Calculated properties

Compound & Space group & System & Functional & Remark & Result \\
\hline
ordered Hf$_{0.5}$Ti$_{2.5}$N$_{2}$ & C2/m & - & r2SCAN & - & states at the Fermi level 0.51 per eV per atom \\
Ca$_{3}$Si$_{8}$P$_{14}$ & P2$_{1}$/c & self-trapped electron & r2SCAN & no self-trapped carrier was found & trapping energy 0.00 eV \\
Hg2GeO4 & Fddd & at 600 K & r2SCAN+rVV10 & - & median free path (heat carriers) 6.2 nm; median speed (heat carriers) 1.7 km/s; median lifetime (heat carriers) 4.4 ps \\
Al$_{2}$Se$_{2}$S & C2/m & - & HSE06 & - & theoretical least direct gap 2.93 eV; theoretical band gap with spin-orbit coupling 2.82 eV \\
In$_{2}$Li$_{2}$SiSe$_{6}$ & Cc & Sn incorporated on the In sublattice (SnIn), site 4a at 0.02 0.4 0.31 & r2SCAN+rVV10 with HSE06 band edges & - & zero phonon line (hole capture at charge 0) 1.57 eV; relaxation energy (hole capture at charge 0) 0.57 eV; mean phonon energy (hole capture at charge 0) 21 meV; lower bound on the Huang Rhys factor (hole capture at charge 0) 27.8; classical barrier to nonradiative capture (hole capture at charge 0) 0.43 eV; emission peak if radiative (hole capture at charge 0) 1.00 eV \\
intermetallic Au$_{5}$GaAl & Imma & - & r2SCAN & - & plasma frequency 5.81 eV; rms Fermi velocity 8.66 ×10⁵ m/s; resistivity times mean free path 13.4 ×10⁻¹⁶ Ω m²; lowest plasma frequency 5.71 eV; highest plasma frequency 5.94 eV; resistivity times mean free path along best axis 12.8 ×10⁻¹⁶ Ω m² \\
(041)-oriented intermetallic WAl$_{4}$ surface & Cm & - & r2SCAN & - & surface energy 1.6 J/m² \\
a-Si$_{0.311}$C$_{0.689}$:H (39 at.% H, mass density 1.984 g cm⁻³) & - & - & r2SCAN+rVV10 & a learned potential made the glass; this method failed its lab check; its conductivities tend to be low & Allen-Feldman thermal conductivity at 300 K 0.671 W/(m K); thermal diffusivity at 300 K 0.368 mm²/s \\
C$_{18}$H$_{8}$Cl$_{2}$CuI$_{2}$N$_{2}$O$_{2}$ & P2$_{1}$/c & - & r2SCAN+rVV10 & - & electrons per atom (filled shells, Cl 3p) 5.1; band centre from the valence band top (filled shells, Cl 3p) -4.06 eV \\
PrCuGa3 & I4mm & - & r2SCAN & - & mean Bader charge (Pr) 1.47 e; mean Bader charge (Cu) -0.60 e; mean Bader charge (Ga) -0.29 e \\
intermetallic VWSn & I4/mmm & - & r2SCAN & - & net magnetic moment 0.3 μB per atom \\
BaV3O8 & P21/m & - & r2SCAN+U & - & formation energy -2.7 eV per atom \\
intermetallic GdAuZn$_{2}$ & Cmcm & - & r2SCAN & - & mean Bader charge (Gd) 1.55 e; mean Bader charge (Au) -1.33 e; mean Bader charge (Zn) -0.11 e \\
Nb2B2C & P-3m1 & - & r2SCAN & - & net magnetic moment 0.0 μB per atom \\
Sr$_{2}$GaBr (strontium gallium bromide) & P2$_{1}$/m & - & r2SCAN+rVV10 & - & quadrupole coupling size (Br) 11.5 MHz; highest NQR line (Br) 5.90 MHz \\
Sr$_{2}$Cu$_{3}$Ge (strontium copper germanide) & Fmmm & - & r2SCAN & - & mean Bader charge (Sr) 1.37 e; mean Bader charge (Cu) -0.57 e; mean Bader charge (Ge) -1.03 e \\
NaBiSn$_{2}$S$_{4}$ (sodium bismuth tin sulfide) & Fmm2 & - & r2SCAN & - & absorption of a small sphere in water (400 to 700 nm) 9.3 μm²/μm³; absorption of a small sphere in water (700 to 1350 nm) 2.5 μm²/μm³ \\
KTe$_{2}$ (potassium telluride) & C2/c & - & r2SCAN+rVV10 & - & formation energy -0.7 eV per atom \\
ZnScAlS$_{4}$ (zinc scandium aluminum sulfide) & Imma & at 300 K & r2SCAN & - & frequency below which heat is carried in 100 nm grains (50%) 70 cm-1; frequency below which heat is carried in 100 nm grains (90%) 191 cm-1 \\
rhombohedral Br6 K2 Rb1 V1 & R3, no. 146 & - & r2SCAN + spin-orbit coupling & - & spin magnetisation 0.07 T \\
Ba$_{4}$O$_{3}$ (barium oxide) & R$\bar{3}$m & - & r2SCAN+rVV10 & - & formation energy -2.4 eV per atom \\
SrAu4Al4 & I4/m & - & r2SCAN & - & states at the Fermi level 0.19 per eV per atom \\
Fe3S4 & P-1 & - & r2SCAN & - & states at the Fermi level per eV per atom of its element (Fe 3d) 0.42; states at the Fermi level per eV per atom of its element (S 3p) 0.23 \\
Zr$_{6}$Ge$_{2}$Al & P$\bar{6}$2m & - & PBEsol & - & elastic constant C44 68.54 GPa; Poisson's ratio (Hill average) 0.301; longitudinal speed of sound in a polycrystal 5.386 km/s; transverse speed of sound in a polycrystal 2.873 km/s; elastic Debye temperature 351.8 K \\